Computed values

r²SCAN predicts that the (11-20) surface plane of CoCu3 (space group P-6m2) (3.7 Å thick layer) has a DOS spin polarization near EF of -43.18 % and a maximum site-projected spin moment of 2.069 μB.
r²SCAN gives a neutral missing Pd atom in Ni4PdPt (space group F-43m) (periodic cell with 24 atoms) a DOS spin polarization near EF of -75.45 % and a maximum site-projected spin moment of 0.931 μB.
HSE06+D3(BJ) predicts that TiSTe (space group P-6m2) (on the lattice of MoSTe) (remark: doubtful) has a DOS spin polarization near EF of 57.09 % and a maximum site-projected spin moment of 0.889 μB.
GGA-PBEsol predicts that the (100) surface of NdCuGa3 (space group I4mm) (4.2 Å film) has a DOS spin polarization near EF of 54.74 % and a maximum site-projected spin moment of 3.152 μB.
rVV10 predicts that a sheet of Fe2Ga2S5 (space group P63/mmc) (2 layers) (remark: not the ground state) has a DOS spin polarization near EF of -51.36 % and a maximum site-projected spin moment of 3.195 μB.
r²SCAN gives Co2Ga4Mn (space group P4/mmm) (remark: doubtful: the run may have ended in a false, metastable or unconverged electronic or spin state) a DOS spin polarization near EF of 1.50 %.
GGA-PBEsol predicts that Sc8Ru2ZnCd (space group I4/mmm) (on the lattice of Sc8Ru2ZnCu) has a DOS spin polarization near EF of 9.37 %.
r²SCAN gives MoReS3Se (space group P3m1) (under an applied pressure of 4 GPa) a DOS spin polarization near EF of 41.62 % and a maximum site-projected spin moment of 0.680 μB.